Calculated properties

r2SCAN + SOC run on Ba3SrGe2O8 (space group P-3m1), mobile electrons finished: 300 K Seebeck coefficient when doped to 1e+18 carriers per cubic centimeter = -377 μV K⁻¹, 300 K Seebeck coefficient when doped to 1e+19 carriers per cubic centimeter = -189 μV K⁻¹, 300 K Seebeck coefficient when doped to 1e+20 carriers per cubic centimeter = -57 μV K⁻¹
DFT-HSE06 run on CsNa2BO3(1 1 0) slab (space group Pmmn), terminated by half a layer of Cs, with Na beneath, from the bulk band edges finished: surface ionization energy = 3.66 eV
DFT-r2SCAN run on InNbO4 (space group C2/m) finished: B0 = 165 GPa; vs observed: InNbO4 (wolframite, P2/c): bulk modulus = 179 GPa
DFT-r2SCAN run on Mg2PdGa (space group P21/m) finished: L* value = 86, color coordinate a* = -1, colour coordinate b* = 6, C*ab = 6
DFT-r2SCAN run on VW5Al2 (space group P-4m2) finished: intraband plasma frequency = 3.45 eV, rms electron group velocity at EF = 4.65 ×10⁵ m/s, λ × ρ0 = 19.8 ×10⁻¹⁶ Ω m², plasma frequency along the direction where it is lowest = 3.45 eV, ħω_p (max) = 3.46 eV, ρλ product along the best axis = 19.6 ×10⁻¹⁶ Ω m²
DFT-r2SCAN run on Cs4Mg2PbSn (space group Amm2) finished: calculated SOC-corrected minimum direct gap = 0.48 eV
DFT-r2SCAN run on MnRh2Ir5 (space group I4/mmm) finished: DOS at EF = 0.98 per eV per atom
r2SCAN+rVV10 run on NbTe3 (space group Cmcm) finished: signed spin polarisation of the current (majority +, minority −) = 0.00 %, rms Fermi velocity = 4.92 10⁵ m/s, lowest intraband plasma frequency over all polarization directions = 1.50 eV, electron mean free path–resistivity product λρ_0 = 25.6 10⁻¹⁶ Ω m², ρλ figure of merit along the optimum axis = 13.3 10⁻¹⁶ Ω m², ρ × λ (worst-case axis) = 98.6 10⁻¹⁶ Ω m²
DFT-r2SCAN run on Ca3Ta4O12F2 (space group R-3m) finished: splitting of the top two valence bands = 0.05 eV
r2SCAN+rVV10 run on Zr2Se3S3 (space group Pm) finished: electron occupation of the 4d subshell per zirconium atom = 2.8, electron occupation of the 4p subshell per selenium atom = 4.4, centroid of the occupied Se 4p PDOS (E_VBM = 0) = -2.75 eV, electron occupation of the 3p subshell per sulfur atom = 4.3, centroid of the occupied S 3p PDOS (E_VBM = 0) = -3.64 eV
DFT-r2SCAN run on Pd5GeSi (space group P4/mmm) finished: electron occupation of the 3p subshell per silicon atom = 2.8, normalized first moment of the occupied Si 3p projected density of states about EF = -4.23 eV
r2SCAN + SOC run on Zr2TiSnO8 (space group P2) finished: magnitude of the valence-band spin splitting = 0.00 meV, conduction-electron spin splitting = 21 meV
DFT-r2SCAN run on SrIr2Sn2 (space group I4/mmm) finished: ratio of absorption cross-section to particle volume for a small sphere suspended in water at wavelengths of 400 to 700 nm = 16 μm²/μm³, ratio of absorption cross-section to particle volume for a small sphere suspended in water at wavelengths of 700 to 1350 nm = 7.4 μm²/μm³
DFT-r2SCAN run on LuAuSi (space group P-6m2) finished: (ρλ)_max (worst transport axis) = 79.5 ×10⁻¹⁶ Ω m²
r2SCAN+U run on Ag2FeNpO6 (space group C2/m) finished: electron effective mass perpendicular to the bc plane = 13 m_0, conduction-band effective mass along b = 17 m_0, effective mass of electrons along the crystallographic c axis = 19 m_0
DFT-r2SCAN run on Sc2HfRu3Ge3 (space group Amm2) finished: mean Bader atomic volume of scandium = 10.3 Å3, mean Bader atomic volume of hafnium = 13.3 Å3, mean Bader atomic volume of ruthenium = 19.4 Å3, mean Bader atomic volume of germanium = 17.7 Å3
optB86b-vdW run on CeN (space group Fm-3m) finished: Ce spin moment = 0.28 μ_B
r2SCAN+rVV10 run on P-1 Nb2Se9(010) on P-4m2 AlGaAs2(100) [zincblende (110)] finished: work of separation W_sep = 0.70 J/m², shortest interfacial contact distance = 2.40 Å, interface dipole potential step ΔV = 0.09 eV
DFT-HSE06 run on Y2MgSi2 (space group P4/mbm) finished: calculated band gap = 0.00 eV
r2SCAN+rVV10 run on K2LiPbBr5 (space group Cmc21) finished: electric field gradient Vzz at Li = 0.108 ×10²¹ V/m², ηQ(Li) = 0.28, Li NQCC (absolute value) = 0.104 MHz, position of the highest-frequency peak in the lithium NQR spectrum = 0.053 MHz, electric field gradient Vzz at Pb = -11.2 ×10²¹ V/m², ηQ(Pb) = 0.40
r2SCAN with HSE06 band edges run on Ho/Ga2AsSb(001) Schottky contact (remark: this method failed a lab check: a barrier's change between two contacts on one III–V crystal; this method failed a lab check: a barrier's change between two nitrides or other such compounds on Si or Ge; 4f levels left out) finished: n-type Schottky barrier height = -0.11 eV, p-type Schottky barrier height = 0.53 eV
DFT-r2SCAN run on ErCo9Si2 (space group I41/amd) finished: dNN(Co–Co) = 2.31 Å, Co–Si nearest-neighbor distance = 2.34 Å, Er–Co nearest-neighbor distance = 3.03 Å
r2SCAN+rVV10 run on BaSe2S (space group P-421m) finished: vibrational free energy at 50 K = 25 meV per atom, vibrational free energy at 100 K = 19 meV per atom, vibrational free energy at 200 K = -7 meV per atom, vibrational free energy at 298 K = -44 meV per atom, vibrational free energy at 600 K = -199 meV per atom, vibrational free energy at 1000 K = -466 meV per atom
DFT-r2SCAN run on Ba3AlN3 (space group P63/m), for T = 600 K finished: phononic part of the thermal conductivity for heat flow along the crystallographic a axis = 1.1 W/m-K, LTC along the b-axis = 1.1 W/m-K, κ_lat (c axis) = 1.8 W/m-K
DFT-HSE06 run on Cr4GeTe8 (space group F-43m) finished: calculated band gap = 0.00 eV
r2SCAN shifted to the HSE06 gap run on Li3CuH4 (space group Pmn21) finished: E_onset (direct absorption, α = 1/μm) = 3.44 eV, calculated absorption onset relative to the band gap = 0.18 eV, E_onset (direct absorption, α = 10/μm) = 4.03 eV, optical absorption coefficient for vertical transitions at a wavelength of 589 nm = 0.00 per μm, ideal PCE at 0.5 μm absorber thickness (direct transitions only) = 1.3 %
r2SCAN+rVV10 and r2SCAN run on MgCdTeSe (space group R3m) finished: Fröhlich polaron constant α of conduction electrons = 0.496, Eb (electron polaron) = 14 meV, electron polaron effective mass = 0.17 m_0, hole Fröhlich coupling constant = 1.01, stabilisation energy of the hole polaron = 30 meV, hole polaron effective mass = 0.81 m_0
MACE-MPA-0 (machine-learned potential) run on Ca2SiGeO6 (space group Fm-3m) finished: cell volume per atom = 10.0 A^3/atom
r2SCAN+rVV10 run on La4RhBr5 (space group C2/m) finished: cell volume per atom = 30.9 A^3/atom
r2SCAN+rVV10 run on C10H8ClN3O2 (space group P-1) finished: C24 = 2.1 GPa, C25 = 2.4 GPa, C26 = -1.0 GPa, C34 = -0.5 GPa, C35 = 7.1 GPa, C36 = -0.3 GPa
DFT-r2SCAN run on BaRu2BP (space group I4mm) finished: mean Bader atomic volume of barium = 26.2 Å3, mean Bader atomic volume of ruthenium = 17.8 Å3, mean Bader atomic volume of boron = 12.5 Å3, mean Bader atomic volume of phosphorus = 19.9 Å3
DFT-r2SCAN run on Mn2Ir (space group Pnma) finished: electron occupation of the 3d subshell per manganese atom = 5.6, normalized first moment of the occupied Mn 3d projected density of states about EF = -3.09 eV, electron occupation of the 5d subshell per iridium atom = 8.2, normalized first moment of the occupied Ir 5d projected density of states about EF = -3.08 eV